First-principles data

Within r²SCAN+rVV10, a MoSeS/HfSeS heterobilayer is found to have an interlayer binding energy of 15.45 meV/Å^2, a d_int of 3.355 Å and an interface dipole Δ of 0.015 eV.
orthorhombic PbO (201) (Pb-terminated, with a half-occupied layer of O and Pb beneath) was studied in r²SCAN+rVV10, where its mean in-plane tensile surface stress equals 0.1 N/m.
BaZnGaSn₂ [No. 119] was studied in GGA-PBEsol, where its frequency of the lowest Γ-point optical mode (negative values denote imaginary frequencies) equals 38.80 cm^-1, its phonon-limited in-plane resistivity ρ_ab at 300 K equals 23.69 μΩ·cm, its phonon-limited resistivity along the c axis at 300 K equals 121.2 μΩ·cm, its electron-phonon coupling constant λ equals 0.435 and its electronic mean free path ℓ at 300 K equals 8.845 nm.
Bi₂N₂Se₃ [No. 2] was studied in HSE06, where its computed minimum direct band gap equals 1.54 eV, its computed band-gap energy (incl. SOC) equals 0.33 eV and its computed direct gap E_g,dir with spin-orbit coupling included equals 0.56 eV.
Within r²SCAN+U, Sr2YMn2AlO7 [Ima2] is found to have a volume per atom of 13.8 Å^3/atom.
Within r²SCAN+rVV10, BiInTe₂ [No. 160] (at T = 300 K) is found to have a lattice thermal conductivity κ_L of an individual 100 nm crystallite along the a axis of 0.58 W/(m K), a grain-interior phonon thermal conductivity parallel to b at 100 nm grain size of 0.58 W/(m K) and a lattice contribution to the thermal conductivity along c within one grain of size 100 nm of 0.38 W/(m K).
LiRaYO₃ [No. 63] was studied in r²SCAN, where its number of electrons in occupied 4d states per Y atom equals 1.3, its occupied Y 4d band centre relative to the VBM equals -1.78 eV, its number of electrons in occupied 2p states per O atom equals 5.2 and its occupied O 2p band centre relative to the VBM equals -1.21 eV.
Within r²SCAN+rVV10 with HSE06 band edges, V(Sc) in ScInSe₂ [No. 160] (at the allowed chemical potentials that minimize its formation energy) is found to have an energy of formation for net charge 0 with the electron chemical potential at the VBM of 0.96 eV, an energy of formation for net charge -1 with the electron chemical potential at the VBM of 0.96 eV, an energy of formation for net charge -2 with the electron chemical potential at the VBM of 0.97 eV and an energy of formation for net charge -3 with the electron chemical potential at the VBM of 0.98 eV.